{"compound": "NaLaZr2O6", "space_group": "Imm2", "method": "r2SCAN", "energy per atom referenced to the P4/mmm structure [meV/atom]": -32.96}